Computed values

Within the Wannier-Mott model (on r2SCAN's masses and permittivity), tetragonal CuHg$_2$BS$_4$ [I$\bar{4}$, No. 82] is found to have an exciton binding energy E$_b$ (Wannier–Mott model) of 0.011 eV and an exciton Bohr radius (Wannier-Mott model) of 66.0 angstrom.